DFT results

According to PET-OMat-S (machine-learned potential), the (010) surface of Hf2TiC2 in C2/m (9.2 Å film) has a surface energy of 1.7 J/m².